Al6BAs7 [R3m] by GGA-PBEsol → ΔHf -0.27 eV atom⁻¹
Y12Co6Ga [Im-3] by r²SCAN → saturation magnetisation μ_0M_s 0.028 T, spin polarization at the Fermi level -43 %
hexagonal Ge1 Hf5 Sn3 [P63/mcm] by r²SCAN → Fermi-level DOS projected onto Hf 5d orbitals (per eV per Hf atom) 0.59, Fermi-level DOS projected onto Sn 5s orbitals (per eV per Sn atom) 0.010, Fermi-level DOS projected onto Sn 5p orbitals (per eV per Sn atom) 0.098, Fermi-level DOS projected onto Ge 4s orbitals (per eV per Ge atom) 0.008, Fermi-level DOS projected onto Ge 4p orbitals (per eV per Ge atom) 0.19
hexagonal B1 Hf2 P1 [P63/mmc] by r²SCAN → mean atomic volume 16.1 A^3/atom
ScGa3N4 [Cm] by r²SCAN → C46 -4.4 GPa
Sc3Ni4Ge4 [Immm] by r²SCAN → Fermi-level DOS projected onto Sc 3d orbitals (per eV per Sc atom) 0.56, Fermi-level DOS projected onto Ni 3d orbitals (per eV per Ni atom) 0.50, Fermi-level DOS projected onto Ge 4s orbitals (per eV per Ge atom) 0.011, Fermi-level DOS projected onto Ge 4p orbitals (per eV per Ge atom) 0.29
tetragonal Ca1 Sn4 Te5 [I4/m], temperature: 300 by Boltzmann equation in r2SCAN+rVV10 → r2SCAN BTE lattice thermal conductivity at room temperature, averaged over x, y and z 1.38 W/mK, lowest directional κL at room temperature (r2SCAN, phonon BTE) 1.17 W/mK, highest-to-lowest directional ratio of lattice thermal conductivity κl at room temperature obtained by solving the BTE with r2SCAN force constants 1.51, mean fractional phonon linewidth at room temperature from r²SCAN Boltzmann transport calculations 5.24 %, fraction of the phonon thermal conductivity carried by interband tunneling at room temperature (r2SCAN BTE) 24.36 %
tetragonal Fe1 Ni1 Sc1 Si2 [I-4m2] by r²SCAN → reflectance at a wavelength of 450 nm 39 %, reflectance at a wavelength of 550 nm 46 %, reflectance at a wavelength of 633 nm 49 %, reflectance at a wavelength of 650 nm 49 %
cubic F6 Np1 Zn1 [Fm-3m] by r²SCAN → electron effective mass 31.00 m0
orthorhombic Cu2 Ga1 Ni3 [Cmmm] by DFT-LDA → density of electronic states g(E) within roughly 0.2 eV on either side of the Fermi level 0.565 states/eV per atom
trigonal Se3 Te1 Zr2 [P3m1] by rVV10 → minimum optical phonon frequency ω_min at the Γ point (imaginary modes negative) 24.48 cm^-1
triclinic Ba1 F8 Fe1 Sn2 [P-1] by r2SCAN+U shifted to the HSE06 gap → RI (long-wavelength limit) 1.73, electronic part of the relative permittivity (εel) 3.00, n(589 nm) 1.77, birefringence Δn at long wavelengths 0.058, birefringence value (Δn) at λ = 589 nm 0.076, Abbe number 24
hexagonal N3 P1 Ti4 [P63/mmc] by r²SCAN → G-modulus 169 GPa, elastic modulus 414 GPa, Poisson's ratio ν 0.22, density 5.11 g cm⁻³, bulk modulus −V(∂P/∂V) 247 GPa, Ranganathan–Ostoja-Starzewski anisotropy index 0.11
SrAlGeF [P4/nmm] by r²SCAN → interband ε2 at 0.5 eV 1.2, interband ε2 at 0.75 eV 0.04, interband ε2 at 1 eV 0.12, interband ε2 at 1.25 eV 0.56, interband ε2 at 1.5 eV 1.3, interband ε2 at 2 eV 1.4
half-Heusler VFeSb by r²SCAN → maximum local magnetic moment 1.81 μ_B, saturation magnetisation μ_0M_s 0.00 T, magnitude of the spin polarization at the Fermi level 97 %
triclinic B2 Ba2 Fe2 Mg1 O18 P4 [P1] by r2SCAN+U → number of 3p electrons per phosphorus atom in filled states 1.0, VBM-referenced center of mass of the occupied P 3p partial DOS -7.12 eV, number of 2p electrons per oxygen atom in filled states 5.0, VBM-referenced center of mass of the occupied O 2p partial DOS -4.95 eV